Computed values

| formula | space group | system | theory | remark | result |
|---|---|---|---|---|---|
| Mn2Pt6Ni | Fmmm, #69 | - | PBEsol+DMFT | not the ground state | largest lasting moment of a d shell in the paramagnet 3.693 μB; largest instantaneous moment of a d shell 3.841 μB |
| TaVPt6 | Cmmm, #65 | +0.8% equibiaxial strain in (001) | PBEsol+DMFT | - | largest lasting moment of a d shell in the paramagnet 0.738 μB; largest instantaneous moment of a d shell 2.016 μB; mass enhancement of the quasiparticles 1.362 |
| Ti4CoCu8Al3 | P4/mmm | - | PBEsol+DMFT | - | largest lasting moment of a d shell in the paramagnet 0.745 μB; largest instantaneous moment of a d shell 1.692 μB; mass enhancement of the quasiparticles 1.555 |
| TiVAs | P4/nmm, #129 | - | PBEsol+DMFT | - | largest lasting moment of a d shell in the paramagnet 0.264 μB; largest instantaneous moment of a d shell 1.954 μB; mass enhancement of the quasiparticles 1.341 |
| CaInVF6 | P312, #149 | [0001] axis strained uniaxially by -2.25% | PBEsol+DMFT | - | largest lasting moment of a d shell in the paramagnet 1.965 μB; largest instantaneous moment of a d shell 2.081 μB |
| LaTiN2 | P4/mmm, #123 | at the lattice parameters of LaMoN2 | PBEsol+DMFT | - | largest lasting moment of a d shell in the paramagnet 0.052 μB; largest instantaneous moment of a d shell 1.379 μB; mass enhancement of the quasiparticles 1.095 |
| Fe2Pt3 | I4/mmm, #139 | - | PBEsol+DMFT | - | largest lasting moment of a d shell in the paramagnet 2.682 μB; largest instantaneous moment of a d shell 2.883 μB |
| Nb3Pd2Al3 | P-62m, #189 | - | PBEsol+DMFT | - | largest lasting moment of a d shell in the paramagnet 0.129 μB; largest instantaneous moment of a d shell 1.765 μB; mass enhancement of the quasiparticles 1.104 |